Calculated properties

r2SCAN gives the strontium copper oxide SrCu2O4 in I41/a, No. 88 a constant-volume heat capacity at 50 K of 18.9 J/(mol K), a constant-volume heat capacity at 100 K of 55.3 J/(mol K), a constant-volume heat capacity at 200 K of 105.7 J/(mol K), a constant-volume heat capacity at 298 K of 133.7 J/(mol K), a constant-volume heat capacity at 600 K of 161.7 J/(mol K) and a constant-volume heat capacity at 1000 K of 170.1 J/(mol K).
PBEsol+DMFT gives the barium cobalt nickel arsenide BaCoNiAs2 in I-4m2, No. 119 (same cell size and shape as BaCoNiP2) an electronic specific-heat coefficient γ of 15.865 mJ/(mol K²).
r²SCAN+rVV10 predicts that NH4In(C2O4)2·2H2O in P6222, No. 180 has a phonon entropy Sph(50 K) of 36 J/(mol K), a phonon entropy Sph(100 K) of 106 J/(mol K), a phonon entropy Sph(200 K) of 238 J/(mol K), a phonon entropy Sph(298 K) of 346 J/(mol K), a phonon entropy Sph(600 K) of 598 J/(mol K) and a phonon entropy Sph(1000 K) of 830 J/(mol K).
r2SCAN gives Ag8Zn intermetallic in I4/mmm, No. 139 a convex hull distance ΔE_hull of 34 meV atom⁻¹, a cohesive energy of 2.69 eV/atom, a total DOS at the Fermi energy of 0.26 per eV per atom, a γ_band of 5.58 mJ/(mol K²) and a crystal density of 10.08 g/cm³.
r2SCAN gives YHf2Rh2 intermetallic in I4/mmm, No. 139 a convex hull distance ΔE_hull of 84 meV atom⁻¹, a cohesive energy of 6.24 eV/atom, a total DOS at the Fermi energy of 0.91 per eV per atom, a γ_band of 10.75 mJ/(mol K²), a crystal density of 10.1 g/cm³ and a ΔHf (incl. SOC) of -0.703 eV/atom.
r2SCAN predicts that the barium strontium silicide BaSr3Si2 in Pmc21, No. 26 has a phonon entropy Sph(50 K) of 43.8 J/(mol K), a phonon entropy Sph(100 K) of 108.0 J/(mol K), a phonon entropy Sph(200 K) of 197.4 J/(mol K), a phonon entropy Sph(298 K) of 254.4 J/(mol K), a phonon entropy Sph(600 K) of 357.0 J/(mol K) and a phonon entropy Sph(1000 K) of 433.2 J/(mol K).
r2SCAN gives CaMg(TeO3)2 in C2/c a constant-volume heat capacity at 50 K of 48 J/(mol K), a constant-volume heat capacity at 100 K of 97 J/(mol K), a constant-volume heat capacity at 200 K of 160 J/(mol K), a constant-volume heat capacity at 298 K of 194 J/(mol K), a constant-volume heat capacity at 600 K of 232 J/(mol K) and a constant-volume heat capacity at 1000 K of 243 J/(mol K).
PBEsol+DMFT gives the niobium molybdenum tungsten sulfide Nb2MoWS8 in Pmm2, No. 25 an electronic specific-heat coefficient γ of 12.41 mJ/(mol K²).
r²SCAN+rVV10 predicts that In0.38Al0.29Sn0.17Ga0.16O1.585 glass (remark: a learned potential made the glass) has a vibrational entropy (300 K) of 2.25 k_B per atom and an E_ZPE of 72.1 meV atom⁻¹.
r2SCAN predicts that Ni3Ir2 in R-3m has a convex hull distance ΔE_hull of 58 meV atom⁻¹, a cohesive energy of 5.60 eV/atom, a total DOS at the Fermi energy of 1.04 per eV per atom, a γ_band of 12.20 mJ/(mol K²), a crystal density of 14.98 g/cm³ and a ΔHf (incl. SOC) of 0.030 eV/atom.
PBEsol+DMFT gives the (010) facet of Y2Fe2CSn2 in C2/m, No. 12 (film thickness 4.1 Å) an electronic specific-heat coefficient γ of 21.728 mJ/(mol K²).
r2SCAN gives the manganese cobalt antimonide Mn2CoSb in Imm2, No. 44 a constant-volume heat capacity at 50 K of 32.8 J/(mol K), a constant-volume heat capacity at 100 K of 68.8 J/(mol K), a constant-volume heat capacity at 200 K of 90.0 J/(mol K), a constant-volume heat capacity at 298 K of 95.2 J/(mol K), a constant-volume heat capacity at 600 K of 98.4 J/(mol K) and a constant-volume heat capacity at 1000 K of 99.2 J/(mol K).
r2SCAN predicts that RhCuGa2 in Cmme has a convex hull distance ΔE_hull of 0.0 meV atom⁻¹, a cohesive energy of 4.23 eV/atom, a total DOS at the Fermi energy of 0.11 per eV per atom, a γ_band of 1.00 mJ/(mol K²) and a crystal density of 9.46 g/cm³.
r2SCAN gives the scandium zirconium titanium oxide ScZr2TiO in P4/mmm, No. 123 a convex hull distance ΔE_hull of 92 meV atom⁻¹, a cohesive energy of 5.79 eV/atom, a total DOS at the Fermi energy of 0.60 per eV per atom, a γ_band of 7.05 mJ/(mol K²) and a crystal density of 5.44 g/cm³.
r²SCAN+rVV10 gives amorphous Si62Sr38 oxynitride with 37% N (remark: a learned potential made the glass) a vibrational entropy (300 K) of 2.07 k_B per atom and an E_ZPE of 88.5 meV atom⁻¹.
PBEsol predicts that MoNi3 intermetallic in Pm-3n, No. 223 has a frequency of the lowest Γ-point optical mode (negative values denote imaginary frequencies) of 107.9 cm⁻¹, an average linear CTE at 300 K of 9.377 ppm/°C, an average Grüneisen parameter at 300 K of 2.160, a Cp at 300 K of 93.72 J/(mol K) and a third-law entropy at 298.15 K of 124.92 J/(mol K).